Simulation summary

1. orthorhombic Pt₆Rh₅Ru [Immm]: DFT (r2SCAN) states at the Fermi level per eV per atom of its element (Ru 4d) 1.30, states at the Fermi level per eV per atom of its element (Rh 4d) 1.47, states at the Fermi level per eV per atom of its element (Pt 5d) 1.09
2. Sc5Ni6Al [Immm]: DFT (r2SCAN) states at the Fermi level per eV per atom of its element (Sc 3d) 0.49, states at the Fermi level per eV per atom of its element (Ni 3d) 0.46, states at the Fermi level per eV per atom of its element (Al 3p) 0.43
3. rhombohedral In₆TlNa₂ [R-3m]: DFT (r2SCAN) states at the Fermi level per eV per atom of its element (Tl 6s) 0.087, states at the Fermi level per eV per atom of its element (Tl 6p) 0.24, states at the Fermi level per eV per atom of its element (In 5s) 0.084, states at the Fermi level per eV per atom of its element (In 5p) 0.40
4. rhombohedral Zn₂AuCu₂Ti₂ [R-3m]: DFT (r2SCAN) states at the Fermi level per eV per atom of its element (Ti 3d) 0.77, states at the Fermi level per eV per atom of its element (Cu 3d) 0.094, states at the Fermi level per eV per atom of its element (Au 5d) 0.087, states at the Fermi level per eV per atom of its element (Zn 3d) 0.007
5. orthorhombic Mo₂VTaB₄ [Amm2]: DFT (r2SCAN) states at the Fermi level per eV per atom of its element (Ta 5d) 0.47, states at the Fermi level per eV per atom of its element (V 3d) 1.28, states at the Fermi level per eV per atom of its element (Mo 4d) 0.66, states at the Fermi level per eV per atom of its element (B 2p) 0.092
6. Hf3N2 [R-3c]: DFT (r2SCAN) states at the Fermi level per eV per atom of its element (Hf 5d) 0.40, states at the Fermi level per eV per atom of its element (N 2p) 0.084
7. hexagonal Zn₆ScY₂ [P6/mmm]: DFT (r2SCAN) states at the Fermi level per eV per atom of its element (Y 4d) 0.99, states at the Fermi level per eV per atom of its element (Sc 3d) 1.34, states at the Fermi level per eV per atom of its element (Zn 3d) 0.013
8. hexagonal Mg₆ScLa₂ [P6/mmm]: DFT (r2SCAN) states at the Fermi level per eV per atom of its element (La 5d) 1.43, states at the Fermi level per eV per atom of its element (La 4f) 0.15, states at the Fermi level per eV per atom of its element (Sc 3d) 1.92
9. tetragonal GaRhNiLaAs [P4/nmm]: DFT (r2SCAN) states at the Fermi level per eV per atom of its element (La 5d) 0.78, states at the Fermi level per eV per atom of its element (La 4f) 0.11, states at the Fermi level per eV per atom of its element (Ni 3d) 1.15, states at the Fermi level per eV per atom of its element (Rh 4d) 0.60, states at the Fermi level per eV per atom of its element (Ga 4s) 0.062, states at the Fermi level per eV per atom of its element (Ga 4p) 0.57
10. orthorhombic ordered Hf₀.₅Zr₀.₅Cu₃ [Pmm2]: DFT (r2SCAN) states at the Fermi level per eV per atom of its element (Hf 5d) 1.17, states at the Fermi level per eV per atom of its element (Zr 4d) 1.28, states at the Fermi level per eV per atom of its element (Cu 3d) 0.12
11. Ti4GeC2Sb [P-6m2]: DFT (r2SCAN) states at the Fermi level per eV per atom of its element (Ti 3d) 0.77, states at the Fermi level per eV per atom of its element (Ge 4s) 0.019, states at the Fermi level per eV per atom of its element (Ge 4p) 0.25, states at the Fermi level per eV per atom of its element (C 2p) 0.057, states at the Fermi level per eV per atom of its element (Sb 5s) 0.028, states at the Fermi level per eV per atom of its element (Sb 5p) 0.37
12. tetragonal CoMgY₂La [P4/mmm]: DFT (r2SCAN) states at the Fermi level per eV per atom of its element (La 5d) 1.59, states at the Fermi level per eV per atom of its element (La 4f) 0.19, states at the Fermi level per eV per atom of its element (Y 4d) 1.44, states at the Fermi level per eV per atom of its element (Co 3d) 0.41
13. orthorhombic RuDyB₂ [Pnma]: DFT (r2SCAN) states at the Fermi level per eV per atom of its element (Dy 5d) 0.42, states at the Fermi level per eV per atom of its element (Ru 4d) 1.30, states at the Fermi level per eV per atom of its element (B 2p) 0.32
14. orthorhombic Pt₃Rh₂Nb₃ [Pmmm]: DFT (r2SCAN) states at the Fermi level per eV per atom of its element (Nb 4d) 0.79, states at the Fermi level per eV per atom of its element (Rh 4d) 0.60, states at the Fermi level per eV per atom of its element (Pt 5d) 0.36
15. HfTaW [Imma]: DFT (r2SCAN) states at the Fermi level per eV per atom of its element (Hf 5d) 1.48, states at the Fermi level per eV per atom of its element (Ta 5d) 0.93, states at the Fermi level per eV per atom of its element (W 5d) 0.54
16. tetragonal InCd₂Hf [P4/mmm]: DFT (r2SCAN) states at the Fermi level per eV per atom of its element (Hf 5d) 0.87, states at the Fermi level per eV per atom of its element (Cd 4d) 0.010, states at the Fermi level per eV per atom of its element (In 5s) 0.006, states at the Fermi level per eV per atom of its element (In 5p) 0.15
17. tetragonal RhNiLaSbP [P4/nmm]: DFT (r2SCAN) states at the Fermi level per eV per atom of its element (La 5d) 0.38, states at the Fermi level per eV per atom of its element (La 4f) 0.082, states at the Fermi level per eV per atom of its element (Ni 3d) 0.60, states at the Fermi level per eV per atom of its element (Rh 4d) 0.24, states at the Fermi level per eV per atom of its element (Sb 5s) 0.016, states at the Fermi level per eV per atom of its element (Sb 5p) 0.33
18. La3MgO [Pm-3m]: r2SCAN+rVV10 states at the Fermi level per eV per atom of its element (La 5d) 0.91, states at the Fermi level per eV per atom of its element (La 4f) 0.090, states at the Fermi level per eV per atom of its element (O 2p) 0.027
19. orthorhombic Sc₆SiTe₂ [Pnma]: DFT (r2SCAN) states at the Fermi level per eV per atom of its element (Sc 3d) 0.77, states at the Fermi level per eV per atom of its element (Si 3p) 0.067, states at the Fermi level per eV per atom of its element (Te 5s) 0.004, states at the Fermi level per eV per atom of its element (Te 5p) 0.038
20. monoclinic In₃Nb₂Ta₄C₃ [C2/c]: DFT (r2SCAN) states at the Fermi level per eV per atom of its element (Ta 5d) 0.64, states at the Fermi level per eV per atom of its element (Nb 4d) 0.81, states at the Fermi level per eV per atom of its element (In 5s) 0.004, states at the Fermi level per eV per atom of its element (In 5p) 0.12, states at the Fermi level per eV per atom of its element (C 2p) 0.063
21. orthorhombic Y₂LiTe₃ [Immm]: r2SCAN+rVV10 states at the Fermi level per eV per atom of its element (Y 4d) 0.85, states at the Fermi level per eV per atom of its element (Te 5s) 0.002, states at the Fermi level per eV per atom of its element (Te 5p) 0.069
22. monoclinic Pt₂Ni₆Ge [C2/m]: DFT (r2SCAN) states at the Fermi level per eV per atom of its element (Ni 3d) 1.02, states at the Fermi level per eV per atom of its element (Pt 5d) 0.57, states at the Fermi level per eV per atom of its element (Ge 4s) 0.068, states at the Fermi level per eV per atom of its element (Ge 4p) 0.21
23. Ca2NiCuGa [Imm2]: DFT (r2SCAN) states at the Fermi level per eV per atom of its element (Ca 3d) 0.37, states at the Fermi level per eV per atom of its element (Ni 3d) 0.59, states at the Fermi level per eV per atom of its element (Cu 3d) 0.091, states at the Fermi level per eV per atom of its element (Ga 4s) 0.027, states at the Fermi level per eV per atom of its element (Ga 4p) 0.92
24. hexagonal VNbAu₂S₄ [P-6m2]: DFT (r2SCAN) states at the Fermi level per eV per atom of its element (Au 5d) 0.005, states at the Fermi level per eV per atom of its element (Nb 4d) 0.14, states at the Fermi level per eV per atom of its element (V 3d) 0.033, states at the Fermi level per eV per atom of its element (S 3p) 0.010